Calculated properties

| crystal | space group | theory | shear modulus (Hill average) [GPa] | Young's modulus (Hill average) [GPa] | elastic constant C11 [GPa] | elastic constant C12 [GPa] | elastic constant C13 [GPa] |
|---|---|---|---|---|---|---|---|
| hexagonal BaO6SiTe | P-6c2, No. 188 | DFT (PBEsol) | 51.33 | 133.6 | 240.8 | 110.4 | 54.23 |